Computed values

CsTaF₃ (cesium tantalum fluoride) (P6₃/mmc) by GGA-PBEsol → unit-cell volume 182.6 Å³, number of atoms in the cell 10
Ba₂MgCl₄I₂ (I4/mmm) by PET-MAD-S 1.6 (machine-learned potential) → unit-cell volume 668.3 Å³, number of formula units Z 2
Al₅P₄As (Imm2) by GGA-PBEsol → unit-cell volume 419.7 Å³, number of formula units Z 2, volume per atom 20.99 Å³
SnPb₉Si₆ (tin lead silicide) (P3m1) by GGA-PBE → unit-cell volume (Z = 1) 528.2 Å³
GeSn₃O₈ (Immm) by GGA-PBEsol → unit-cell volume 274.8 Å³, number of formula units Z 2
Ag-In-Sn compound Ag₉InSn₂ (P-6m2) by PET-OMat-S (machine-learned potential) → unit-cell volume (Z = 1) 237.8 Å³
LiMnS₂ (lithium manganese sulfide) (Pnnm) by r2SCAN meta-GGA → unit-cell volume (Z = 2) 130.1 Å³, volume per atom 16.26 Å³
Ca₁₆RuSi₇O₃₂ (Cm) by r2SCAN meta-GGA → unit-cell volume 1552 Å³, number of atoms in the cell 112, volume per atom 13.86 Å³
PtRhCu6 (P-6m2) by r2SCAN meta-GGA → unit-cell volume 98.58 Å³, number of formula units Z 1, volume per atom 12.32 Å³
Ca-Au compound CaAu₅ (F-43m) by r2SCAN meta-GGA → unit-cell volume 473.3 Å³, number of atoms in the cell 24
NdZnSbO (P4/nmm) by HSE06 hybrid DFT → unit-cell volume 167.0 Å³, number of atoms in the cell 8
HfZrSi₂O₈ (P422) by GGA-PBE → unit-cell volume 118.3 Å³, number of formula units Z 1